{"formula": "Ir5NpP2", "sg": "Immm, orthorhombic", "case": "193Ir Mössbauer spectrum", "xc": "r2SCAN meta-GGA", "mean isomer shift against Ir metal [mm/s]": -0.24}
{"formula": "La2Ir3AuAs4", "sg": "P-4m2", "case": "193Ir Mössbauer spectrum", "xc": "r2SCAN meta-GGA", "mean isomer shift against Ir metal [mm/s]": -0.36}